IrPt (Pm-3m); vdW-DF2; cell volume V 33.92 Å³; number of atoms in the cell 2
HgTl (Pm-3m); PET-OMAD-S (machine-learned potential); cell volume V (2 atoms) 53.04 Å³
TiAlMo5 (Fmm2); EAM (force field); cell volume V (Z = 4) 453.9 Å³; volume per atom 16.21 Å³
Sc4Ir3 (R-3m); HSE; cell volume V (hexagonal axes) 389.3 Å³; number of formula units Z 3; volume per atom 18.54 Å³
Mg2CdHg3O6 (R3); r²SCAN; cell volume V (hexagonal axes) 546.3 Å³; number of formula units Z 3
Ba3YbInS6 (R-3c); r2SCAN+rVV10; cell volume V (hexagonal axes) 1732 Å³; number of atoms in the cell 66; volume per atom 26.25 Å³
MgCdZn3Te5 (Imm2); HSE; cell volume V 623.0 Å³; number of formula units Z 2
Y3Pt2Si3 (Cmcm); GGA-PBEsol; cell volume V 608.7 Å³; number of formula units Z 4
Sr2As2O2S3 (C2/m); r2SCAN+rVV10; cell volume V (18 atoms) 359.1 Å³
RhCu3 (I4/mmm); PET-OMat-S (machine-learned potential); cell volume V 100.4 Å³; number of formula units Z 2; volume per atom 12.54 Å³
Zn6S3Se2Te (R3m); Stillinger-Weber (force field); cell volume V (hexagonal axes, 36 atoms) 809.5 Å³
δ-V2O5 (C2/c); GGA-PBE; cell volume V (28 atoms) 299.0 Å³